DFT results

Calculations on TiWSi2O8 (Imm2) (1 + 1 superlattice) with LDA yield a magnetic moment of 0.00 μB per atom.
With r²SCAN, we obtain for CaFe2Al3 (P4/mmm) (+2.25% shear strain between [110] and [001]) a magnetic moment of 0.76 μB per atom.
With r2SCAN+rVV10, we obtain for Mn2GeCl6 (C2/m) (spins up-down-up-down) a magnetic moment of 0.00 μB per atom.
With r²SCAN, we obtain for IrNi₄Hf (F4̄3m, no. 216) a magnetic moment of 0.27 μB per atom.
With r²SCAN, we obtain for Sn₃Fe₂Mn (Cmmm, no. 65) a magnetic moment of 1.26 μB per atom.
Calculations on AgAlCl5 (C2/c) with r2SCAN+rVV10 yield a magnetic moment of 0.00 μB per atom.
Calculations on MnSrCs₂I₄Br₂ (I4/mmm, no. 139) with r2SCAN+rVV10 yield a magnetic moment of 0.50 μB per atom.
Calculations on AgPd₄Rh (Fddd, no. 70) with r²SCAN yield a magnetic moment of 0.42 μB per atom.
Calculations on PtCr₂WC (P4/mmm, no. 123) (-0.5% equibiaxial strain in (001)) with r2SCAN+rVV10 yield a magnetic moment of 0.00 μB per atom.
With r²SCAN, we obtain for K7Mg6CdH8F13 (P-4m2) a magnetic moment of 0.00 μB per atom.
With r²SCAN, we obtain for CuFe₂Hf₅ (Cm, no. 8) (remark: the magnetic order is undecided) a magnetic moment of 0.41 μB per atom.
With rVV10, we obtain for FeTeMoO₆ (P2₁2₁2, no. 18) (remark: not the ground state) a magnetic moment of 0.44 μB per atom.